First-principles data

crystal; space group; method; Fröhlich polaron coupling constant αe of conduction-band electrons; binding energy of the large electron polaron [meV]; average energy of the polar LO modes [meV]; high-frequency relative permittivity used in polaron modelling; static relative permittivity εs entering the polaron model
PdSO4; C2/c; DFT (r2SCAN); 2.18; 186.0; 83; 3.86; 5.6